Simulation summary

## Cu₅Cl₃Br₂ in Immm, #71
PET-OMat-S (machine-learned potential) results
conventional cell volume (20 atoms): 355.1 Å³
volume per atom: 17.75 Å³